First-principles data

At the LDA level, rhombohedral Al4 Cd1 Sb4 Te1 in R3m, rhombohedral shows a unit cell volume (hexagonal axes, Z = 3) of 878.6 Å³.
At the r2SCAN+D3(BJ) level, hexagonal B5 In1 N6 in P-62m, hexagonal shows a unit-cell volume of 119.4 Å³ and a number of formula units Z of 1.
According to PET-OMat-S (machine-learned potential), rhombohedral Mn1 O1 in R3m, rhombohedral (remark: doubtful: it relaxed to a cell whose proportions differ from the given one's by over 8%) has a conventional cell volume (hexagonal axes) of 85.60 Å³ and a number of formula units Z of 3.
According to r²SCAN, rhombohedral Co6 H1 in R-3, rhombohedral has a cell volume V (hexagonal axes, Z = 3) of 197.8 Å³.
At the vdW-DF3-opt1 level, hexagonal Hf1 O6 Sc2 Zn1 in P-6m2, hexagonal shows a unit cell volume of 120.7 Å³, a number of formula units Z of 1 and a volume per atom of 12.07 Å³.
At the HSE06 level, VCuAl2 in P4/mmm shows a cell volume V of 53.91 Å³, a number of atoms in the cell of 4 and a volume per atom of 13.48 Å³.
According to PET-OMAD-S (machine-learned potential), tetragonal Hf1 P1 Sc1 in P4/nmm, tetragonal has a cell volume of 109.1 Å³ and a number of formula units Z of 2.
At the PET-OMAD-S (machine-learned potential) level, tetragonal Ba1 Bi1 Ca2 N1 in P4/mmm, tetragonal shows a unit cell volume of 133.1 Å³, a number of atoms in the cell of 5 and a volume per atom of 26.62 Å³.
At the GGA-PBE level, cubic Mg4 Se3 Te1 in P-43m, cubic shows a conventional cell volume of 229.4 Å³ and a number of atoms in the cell of 8.
At the optB88-vdW level, hexagonal YAlO3 in P63/mmc shows a unit cell volume of 118.9 Å³ and a number of atoms in the cell of 10.
According to HSE06, orthorhombic Ba1 S2 in Immm, orthorhombic has a volume of the conventional unit cell of 182.9 Å³ and a number of formula units Z of 2.
According to r2SCAN+D4, rhombohedral Cs4 La4 S1 Se3 Te4 in R3m, rhombohedral has a unit-cell volume (hexagonal axes) of 1876 Å³ and a number of atoms in the cell of 48.
According to GFN1-xTB (tight binding), tetragonal Al1 Ga2 In1 P4 in I-42m, tetragonal has a conventional cell volume (16 atoms) of 365.4 Å³ and a volume per atom of 22.84 Å³.
At the r²SCAN level, cubic B4 Na6 O16 S1 Sn2 in Fd-3, cubic shows a unit cell volume (Z = 8) of 2765 Å³.
At the r²SCAN level, orthorhombic B4 Lu1 Ni1 in Cmmm, orthorhombic shows a cell volume V of 220.6 Å³ and a number of atoms in the cell of 24.
According to SevenNet-l3i5 (machine-learned potential), rhombohedral Co1 Pd1 in R-3m, rhombohedral has a cell volume (hexagonal axes) of 80.84 Å³ and a number of atoms in the cell of 6.
At the PET-OMat-S (machine-learned potential) level, tetragonal Mo1 Si1 Ti1 in P4/nmm, tetragonal shows a volume of the conventional unit cell (Z = 2) of 93.72 Å³.
At the r²SCAN level, Ga3Al2SbN3As3 in P31m shows a conventional cell volume of 208.9 Å³ and a number of formula units Z of 1.
At the r²SCAN level, tetragonal Al3 Co4 Ti1 in P4/mmm, tetragonal shows a unit-cell volume of 93.30 Å³ and a number of atoms in the cell of 8.
At the GGA-PBEsol level, cubic Br6 Cs2 Ga1 Na1 in Fm-3m, cubic shows a cell volume V of 1278 Å³, a number of atoms in the cell of 40 and a volume per atom of 31.94 Å³.
According to r²SCAN, hexagonal C1 Er2 Pb1 in P6₃/mmc, hexagonal has a volume of the unit cell of 176.1 Å³ and a number of atoms in the cell of 8.
According to r²SCAN, orthorhombic As2 Ga3 P1 in Imm2, orthorhombic has a unit-cell volume (Z = 2) of 262.5 Å³.
According to r2SCAN+rVV10, monoclinic Ba3 Ge1 N1 in C2/m, monoclinic has a unit cell volume of 658.4 Å³ and a number of atoms in the cell of 20.
At the r²SCAN level, rhombohedral Cd1 Mg1 S3 Zn1 in R3m, rhombohedral shows a volume of the conventional unit cell (hexagonal axes, Z = 3) of 405.1 Å³.
According to GGA-PBEsol, alpha-Cr has a unit cell volume of 22.29 Å³ and a number of atoms in the cell of 2.
At the GGA-PBEsol level, monoclinic O6 Ta2 Zn1 in C2, monoclinic shows a unit cell volume of 222.3 Å³ and a number of atoms in the cell of 18.
At the GGA-PBEsol level, rhombohedral Bi2 Ca1 O6 Pd1 in R3, rhombohedral shows a unit-cell volume (hexagonal axes) of 414.9 Å³ and a number of atoms in the cell of 30.
According to GGA-PBEsol, tetragonal Au7 Cu1 in I4/mmm, tetragonal has a unit cell volume (Z = 2) of 262.0 Å³.
According to rev-vdW-DF2, trigonal I2 Zn1 in P-3m1, trigonal has a cell volume V (Z = 1) of 95.97 Å³.
At the r²SCAN level, trigonal La1 O6 Ta1 Ti1 in P312, trigonal shows a unit cell volume of 121.8 Å³ and a number of formula units Z of 1.
According to rVV10, hexagonal Cu1 Ti1 in P6₃/mmc, hexagonal has a unit-cell volume of 66.20 Å³ and a number of formula units Z of 2.
According to AM05, Heusler YAu₂In in Fm-3m, cubic has a volume of the unit cell of 325.3 Å³ and a number of atoms in the cell of 16.